Calculated properties

Within r²SCAN, CuMnNNi₂ [P4/mmm] is found to have a main component V_zz of the EFG tensor at N of -2.27 ×10²¹ V/m², an EFG asymmetry parameter η at the N site of 0.00, a magnitude of the N quadrupole coupling constant of 1.12 MHz and a maximum nitrogen nuclear quadrupole resonance (NQR) frequency of 0.841 MHz.

Within r²SCAN, Ca₅Ga₂Sn [I4/mcm] is found to have a main component V_zz of the EFG tensor at Ga of -5.14 ×10²¹ V/m², an EFG asymmetry parameter η at the Ga site of 0.84, a magnitude of the Ga quadrupole coupling constant of 21.2 MHz, a maximum gallium nuclear quadrupole resonance (NQR) frequency of 11.8 MHz, a main component V_zz of the EFG tensor at Sn of -1.52 ×10²¹ V/m² and an EFG asymmetry parameter η at the Sn site of 0.00.

AsRb₃Se₁₆ [Fd3̄] was studied in r²SCAN+rVV10, where its main component V_zz of the EFG tensor at As equals 0.00 ×10²¹ V/m².

Within r²SCAN, F₅Li₃Rb₂ [Ibam] is found to have a main component V_zz of the EFG tensor at Rb of 1.78 ×10²¹ V/m², an EFG asymmetry parameter η at the Rb site of 0.54, a magnitude of the Rb quadrupole coupling constant of 5.76 MHz and a maximum rubidium nuclear quadrupole resonance (NQR) frequency of 3.02 MHz.

Within r²SCAN+rVV10, Cs₂P₂Se₆ [Immm] is found to have a main component V_zz of the EFG tensor at Cs of 4.73 ×10²¹ V/m², an EFG asymmetry parameter η at the Cs site of 0.50, a magnitude of the Cs quadrupole coupling constant of 0.392 MHz, a maximum cesium nuclear quadrupole resonance (NQR) frequency of 0.082 MHz, a main component V_zz of the EFG tensor at P of -3.84 ×10²¹ V/m² and an EFG asymmetry parameter η at the P site of 0.41.

NaLiCdTe2 [P3m1] was studied in r²SCAN+rVV10, where its main component V_zz of the EFG tensor at Na equals 0.09 ×10²¹ V/m², its EFG asymmetry parameter η at the Na site equals 0.00, its magnitude of the Na quadrupole coupling constant equals 0.225 MHz, its maximum sodium nuclear quadrupole resonance (NQR) frequency equals 0.113 MHz, its main component V_zz of the EFG tensor at Li equals 0.081 ×10²¹ V/m² and its EFG asymmetry parameter η at the Li site equals 0.00.

Within r²SCAN, TaRh2Zn [I4/mmm] is found to have a main component V_zz of the EFG tensor at Zn of 0.23 ×10²¹ V/m², an EFG asymmetry parameter η at the Zn site of 0.00, a magnitude of the Zn quadrupole coupling constant of 0.671 MHz and a maximum zinc nuclear quadrupole resonance (NQR) frequency of 0.201 MHz.

Within r²SCAN+rVV10, BaBi₂Sc₂ [I4/mmm] is found to have a main component V_zz of the EFG tensor at Ba of -3.11 ×10²¹ V/m², an EFG asymmetry parameter η at the Ba site of 0.00, a magnitude of the Ba quadrupole coupling constant of 17.8 MHz, a maximum barium nuclear quadrupole resonance (NQR) frequency of 8.88 MHz, a main component V_zz of the EFG tensor at Sc of 2.38 ×10²¹ V/m² and an EFG asymmetry parameter η at the Sc site of 0.00.